Ga5P4Sb in R3m, no. 160, at 6 GPa by HSE06 => atomic volume 20.6 A^3/atom
YBrF2 in R-3m, no. 166 by r²SCAN+rVV10 shifted to the HSE06 gap => ordinary refractive index at 589 nm 1.84, refractive index for 589 nm light polarised parallel to the c-axis 1.83
Sr2NiIrO6 in P21/c by r²SCAN+U => atomic volume 12.2 A^3/atom
InAlF6 in P-31c, no. 163 by r2SCAN => CBM effective mass 0.61 mₑ
InSbSeS2 in P21/m by r²SCAN+rVV10 => bulk modulus B0 22 GPa
V2FeGe(001) surface in Ama2, no. 40, top layer Fe, then V by r2SCAN => WF 4.28 eV
AcFe2I8 in Cm, no. 8 by r²SCAN+U+rVV10 => atomic volume 43.1 A^3/atom
FeCr2SeS3 in Imm2, no. 44 by r²SCAN shifted to the HSE06 gap => computed energy difference ΔE (absorption onset minus band gap) 0.45 eV, direct absorption onset at α = 10 μm⁻¹ 1.83 eV, direct-transition absorption coefficient α(589 nm) 58 per μm, ideal solar cell efficiency for a 0.5 μm thick absorber with direct absorption only 18.6 %